Q: What does r2SCAN+U give for RbHg2UI6 in R-3?
A: The formation energy is -0.8 eV/atom.

Q: What does DFT (PBEsol) give for Ni₃Si (trinickel silicide) in Pm3̄m (uniaxial [110] strain of +2%, laterally clamped)?
A: The lowest optical phonon at the zone centre (negative if imaginary) is 193.6 cm⁻¹.